First-principles data

crystal; space group; method; unit cell volume (Z = 1) [Å³]
InAsSSe3; P1; r²SCAN0; 172.5